When Pd5Te2 (space group C2/m) is calculated with r2SCAN+rVV10, the net magnetic moment is 0.00 μB per formula unit.